Pr<sub>4</sub>O<sub>4</sub>(PO<sub>4</sub>)Cl (space group Pmn2<sub>1</sub>, no. 31)
functional: r2SCAN meta-GGA
44 component of the elastic stiffness tensor in Voigt notation: 55.3 GPa
55 component of the elastic stiffness tensor in Voigt notation: 33.1 GPa
66 component of the elastic stiffness tensor in Voigt notation: 27.1 GPa

LaSbS3 (space group P21/c)
functional: r2SCAN+rVV10
11 component of the elastic stiffness tensor in Voigt notation: 37.1 GPa
12 component of the elastic stiffness tensor in Voigt notation: 20.8 GPa
13 component of the elastic stiffness tensor in Voigt notation: 17.9 GPa
22 component of the elastic stiffness tensor in Voigt notation: 80.8 GPa
23 component of the elastic stiffness tensor in Voigt notation: 24.9 GPa
33 component of the elastic stiffness tensor in Voigt notation: 46.0 GPa

CaLaN4 (space group C2)
functional: r2SCAN meta-GGA
11 component of the elastic stiffness tensor in Voigt notation: 161 GPa
12 component of the elastic stiffness tensor in Voigt notation: 60.4 GPa
13 component of the elastic stiffness tensor in Voigt notation: 54.9 GPa
22 component of the elastic stiffness tensor in Voigt notation: 112 GPa
23 component of the elastic stiffness tensor in Voigt notation: 64.6 GPa
33 component of the elastic stiffness tensor in Voigt notation: 130 GPa

KMnTe<sub>2</sub> (space group I-4m2, no. 119)
functional: r2SCAN+rVV10
11 component of the elastic stiffness tensor in Voigt notation: 39.3 GPa
12 component of the elastic stiffness tensor in Voigt notation: 14.4 GPa
13 component of the elastic stiffness tensor in Voigt notation: 24.0 GPa
33 component of the elastic stiffness tensor in Voigt notation: 29.9 GPa
44 component of the elastic stiffness tensor in Voigt notation: 13.4 GPa
66 component of the elastic stiffness tensor in Voigt notation: 9.6 GPa

Pb<sub>2</sub>Hg<sub>4</sub>O(NO<sub>3</sub>)<sub>6</sub> (space group Fd-3m, no. 227)
functional: r2SCAN meta-GGA
11 component of the elastic stiffness tensor in Voigt notation: 48.6 GPa
12 component of the elastic stiffness tensor in Voigt notation: 36.7 GPa
44 component of the elastic stiffness tensor in Voigt notation: 11.3 GPa

monoclinic InPS2Se2 (space group C2)
functional: r2SCAN+rVV10 and r2SCAN
44 component of the elastic stiffness tensor in Voigt notation: 20.3 GPa
55 component of the elastic stiffness tensor in Voigt notation: 16.1 GPa
66 component of the elastic stiffness tensor in Voigt notation: 23.1 GPa
15 component of the elastic stiffness tensor in Voigt notation: -3.5 GPa
25 component of the elastic stiffness tensor in Voigt notation: -1.2 GPa
35 component of the elastic stiffness tensor in Voigt notation: -2.0 GPa

AgGa<sub>9</sub>Al<sub>2</sub> (space group C2/m, no. 12)
functional: r2SCAN meta-GGA
44 component of the elastic stiffness tensor in Voigt notation: 23.2 GPa
55 component of the elastic stiffness tensor in Voigt notation: 29.0 GPa
66 component of the elastic stiffness tensor in Voigt notation: 26.0 GPa
15 component of the elastic stiffness tensor in Voigt notation: 12.8 GPa
25 component of the elastic stiffness tensor in Voigt notation: 7.4 GPa
35 component of the elastic stiffness tensor in Voigt notation: 5.2 GPa

TbOsB<sub>2</sub> (space group Pnma, no. 62)
functional: r2SCAN meta-GGA
44 component of the elastic stiffness tensor in Voigt notation: 169 GPa
55 component of the elastic stiffness tensor in Voigt notation: 146 GPa
66 component of the elastic stiffness tensor in Voigt notation: 108 GPa

LaAgZn (space group C2/m)
functional: r2SCAN meta-GGA
44 component of the elastic stiffness tensor in Voigt notation: 16.0 GPa
55 component of the elastic stiffness tensor in Voigt notation: 11.8 GPa
66 component of the elastic stiffness tensor in Voigt notation: 17.1 GPa
15 component of the elastic stiffness tensor in Voigt notation: 2.2 GPa
25 component of the elastic stiffness tensor in Voigt notation: 4.4 GPa
35 component of the elastic stiffness tensor in Voigt notation: 5.0 GPa

GaGe<sub>2</sub>Bi (space group I-42d, no. 122)
functional: r2SCAN+rVV10
11 component of the elastic stiffness tensor in Voigt notation: 84.1 GPa
12 component of the elastic stiffness tensor in Voigt notation: 40.6 GPa
13 component of the elastic stiffness tensor in Voigt notation: 40.1 GPa
33 component of the elastic stiffness tensor in Voigt notation: 86.4 GPa
44 component of the elastic stiffness tensor in Voigt notation: 39.0 GPa
66 component of the elastic stiffness tensor in Voigt notation: 38.9 GPa

HgZn2Te3 (space group Cc)
functional: r2SCAN+rVV10
11 component of the elastic stiffness tensor in Voigt notation: 82.0 GPa
12 component of the elastic stiffness tensor in Voigt notation: 35.7 GPa
13 component of the elastic stiffness tensor in Voigt notation: 30.1 GPa
22 component of the elastic stiffness tensor in Voigt notation: 82.6 GPa
23 component of the elastic stiffness tensor in Voigt notation: 29.7 GPa
33 component of the elastic stiffness tensor in Voigt notation: 86.6 GPa

Mg<sub>2</sub>Rh<sub>4</sub>In<sub>2</sub>B (space group I4/mmm, no. 139)
functional: r2SCAN meta-GGA
11 component of the elastic stiffness tensor in Voigt notation: 262 GPa
12 component of the elastic stiffness tensor in Voigt notation: 63.7 GPa
13 component of the elastic stiffness tensor in Voigt notation: 104 GPa
33 component of the elastic stiffness tensor in Voigt notation: 213 GPa
44 component of the elastic stiffness tensor in Voigt notation: 39.4 GPa
66 component of the elastic stiffness tensor in Voigt notation: 69.9 GPa

La<sub>6</sub>SnAs<sub>2</sub>Te<sub>3</sub> (space group C2/m, no. 12)
functional: r2SCAN+rVV10
44 component of the elastic stiffness tensor in Voigt notation: 64.3 GPa
55 component of the elastic stiffness tensor in Voigt notation: 28.5 GPa
66 component of the elastic stiffness tensor in Voigt notation: 23.7 GPa
15 component of the elastic stiffness tensor in Voigt notation: 19.5 GPa
25 component of the elastic stiffness tensor in Voigt notation: -10.1 GPa
35 component of the elastic stiffness tensor in Voigt notation: -8.1 GPa

SbP (antimony phosphide) (space group C2/m, no. 12)
functional: r2SCAN+rVV10
44 component of the elastic stiffness tensor in Voigt notation: 6.4 GPa
55 component of the elastic stiffness tensor in Voigt notation: 17.4 GPa
66 component of the elastic stiffness tensor in Voigt notation: 11.0 GPa
15 component of the elastic stiffness tensor in Voigt notation: 2.3 GPa
25 component of the elastic stiffness tensor in Voigt notation: -2.2 GPa
35 component of the elastic stiffness tensor in Voigt notation: -10.7 GPa

ordered Y<sub>3</sub>AuSe<sub>1.5</sub>S<sub>0.5</sub> (space group C2/m, no. 12)
functional: r2SCAN meta-GGA
44 component of the elastic stiffness tensor in Voigt notation: 73.7 GPa
55 component of the elastic stiffness tensor in Voigt notation: 36.1 GPa
66 component of the elastic stiffness tensor in Voigt notation: 26.4 GPa
15 component of the elastic stiffness tensor in Voigt notation: 20.4 GPa
25 component of the elastic stiffness tensor in Voigt notation: -15.6 GPa
35 component of the elastic stiffness tensor in Voigt notation: -13.5 GPa

MgRu<sub>2</sub>O<sub>8</sub> (space group P1, no. 1)
functional: r2SCAN+rVV10
44 component of the elastic stiffness tensor in Voigt notation: 8.5 GPa
55 component of the elastic stiffness tensor in Voigt notation: 10.7 GPa
66 component of the elastic stiffness tensor in Voigt notation: 5.7 GPa
14 component of the elastic stiffness tensor in Voigt notation: -0.1 GPa
15 component of the elastic stiffness tensor in Voigt notation: -1.0 GPa
16 component of the elastic stiffness tensor in Voigt notation: -2.1 GPa